Computed values

Task: estimate the GGA-PBEsol result for the sodium ruthenium arsenide NaRuAs (P4/nmm).
Answer: phonon contribution to the resistivity at T = 300 K along the best-conducting axis 15.92 μΩ-cm, resistivity anisotropy ρ_max/ρ_min 27.67, Ziman resistivity ρe-ph at T = 77 K 3.61 μΩ-cm, temperature coefficient of the phonon-limited resistivity at 300 K 0.36 % per K, Drude relaxation time at 300 K 25.9 fs and DFT-PBEsol intraband plasma frequency 2.84 eV

Q: What does GGA-PBEsol give for CrB-type MnB?
A: The phonon contribution to the resistivity at T = 300 K along the best-conducting axis is 16.98 μΩ-cm, the average transport spin polarization P (phonon scattering only) is -2 %, the magnitude of the mean phonon-limited current spin polarization is 2 % and the maximum current spin polarization in any direction (electron–phonon scattering only) is 41 %.

Task: estimate the GGA-PBEsol result for Sc2NSe (P6_3/mmc).
Answer: phonon contribution to the resistivity at T = 300 K along the best-conducting axis 19.71 μΩ-cm, resistivity anisotropy ρ_max/ρ_min 16.89, Ziman resistivity ρe-ph at T = 77 K 1.78 μΩ-cm, temperature coefficient of the phonon-limited resistivity at 300 K 0.44 % per K, Drude relaxation time at 300 K 13.3 fs and DFT-PBEsol intraband plasma frequency 3.58 eV

Q: What does GGA-PBEsol give for Na2MgP (P4/nmm)?
A: The phonon contribution to the resistivity at T = 300 K along the best-conducting axis is 10.60 μΩ-cm, the resistivity anisotropy ρ_max/ρ_min is 20.27, the Ziman resistivity ρe-ph at T = 77 K is 2.82 μΩ-cm, the temperature coefficient of the phonon-limited resistivity at 300 K is 0.353 % per K, the Drude relaxation time at 300 K is 43.9 fs and the DFT-PBEsol intraband plasma frequency is 2.68 eV.

Task: estimate the GGA-PBEsol result for NaTi2O2N (P-3m1).
Answer: phonon contribution to the resistivity at T = 300 K along the best-conducting axis 37.16 μΩ-cm, resistivity anisotropy ρ_max/ρ_min 70.95, Ziman resistivity ρe-ph at T = 77 K 5.52 μΩ-cm, temperature coefficient of the phonon-limited resistivity at 300 K 0.41 % per K, Drude relaxation time at 300 K 5.1 fs and DFT-PBEsol intraband plasma frequency 4.15 eV

Task: estimate the r²SCAN result for C49 ZrSi2.
Answer: phonon contribution to the resistivity at T = 300 K along the best-conducting axis 12.49 μΩ-cm, resistivity anisotropy ρ_max/ρ_min 2.79, r2SCAN electron-phonon resistivity at 77 K in the Ziman approximation 1.39 μΩ-cm, phonon-limited (1/ρ)(dρ/dT) at T = 300 K from r2SCAN 0.411 % per K, Drude relaxation time at 300 K (r2SCAN) 20.6 fs and Drude plasma frequency calculated with r2SCAN 3.74 eV

Task: estimate the GGA-PBEsol result for TiCoIrBe (F-43m).
Answer: phonon contribution to the resistivity at T = 300 K along the best-conducting axis 12.52 μΩ-cm, resistivity anisotropy ρ_max/ρ_min 1.00, Ziman resistivity ρe-ph at T = 77 K 1.55 μΩ-cm, temperature coefficient of the phonon-limited resistivity at 300 K 0.40 % per K, Drude relaxation time at 300 K 133.6 fs and DFT-PBEsol intraband plasma frequency 1.71 eV

Task: estimate the GGA-PBEsol result for Zr2CS (R-3m).
Answer: phonon contribution to the resistivity at T = 300 K along the best-conducting axis 21.58 μΩ-cm, resistivity anisotropy ρ_max/ρ_min 4.89, Ziman resistivity ρe-ph at T = 77 K 3.02 μΩ-cm, temperature coefficient of the phonon-limited resistivity at 300 K 0.41 % per K, Drude relaxation time at 300 K 11.7 fs and DFT-PBEsol intraband plasma frequency 3.78 eV

Q: What does r²SCAN give for the Li-Pt-Be compound LiPt2Be (P4/mmm)?
A: The phonon contribution to the resistivity at T = 300 K along the best-conducting axis is 3.36 μΩ-cm, the resistivity anisotropy ρ_max/ρ_min is 1.00, the r2SCAN electron-phonon resistivity at 77 K in the Ziman approximation is 0.49 μΩ-cm, the phonon-limited (1/ρ)(dρ/dT) at T = 300 K from r2SCAN is 0.394 % per K, the Drude relaxation time at 300 K (r2SCAN) is 25.2 fs and the Drude plasma frequency calculated with r2SCAN is 7.59 eV.

Task: estimate the GGA-PBEsol result for YSbTe (P4/nmm).
Answer: phonon contribution to the resistivity at T = 300 K along the best-conducting axis 17.77 μΩ-cm, resistivity anisotropy ρ_max/ρ_min 11.97 and resistivity of a square wire of width 8 nm at 300 K 53.1 μΩ-cm

Task: estimate the GGA-PBEsol result for LuAu2In (Fm-3m).
Answer: phonon contribution to the resistivity at T = 300 K along the best-conducting axis 16.69 μΩ-cm, resistivity anisotropy ρ_max/ρ_min 1.00, Ziman resistivity ρe-ph at T = 77 K 3.83 μΩ-cm, temperature coefficient of the phonon-limited resistivity at 300 K 0.34 % per K, Drude relaxation time at 300 K 6.5 fs and DFT-PBEsol intraband plasma frequency 6.69 eV

Task: estimate the GGA-PBEsol result for the barium platinum arsenide BaPtAs (P6_3/mmc).
Answer: phonon contribution to the resistivity at T = 300 K along the best-conducting axis 49.18 μΩ-cm, resistivity anisotropy ρ_max/ρ_min 13.54, Ziman resistivity ρe-ph at T = 77 K 15.69 μΩ-cm, temperature coefficient of the phonon-limited resistivity at 300 K 0.34 % per K, Drude relaxation time at 300 K 3.5 fs and DFT-PBEsol intraband plasma frequency 4.43 eV